r2SCAN meta-GGA run on Ag4CdFe2SnO8 (space group C2/m) finished: total moment μ_tot = 0.00 μB per formula unit
DFT (PBE) run on PbNiF8 (space group P-1, #2) finished: total moment μ_tot = 0.00 μB per formula unit
r²SCAN+rVV10 run on As2O2S (space group Pc) finished: total moment μ_tot = 0.00 μB per formula unit
r2SCAN meta-GGA run on Na4NiV2O6 (space group C2/m, #12) finished: total moment μ_tot = 0.00 μB per formula unit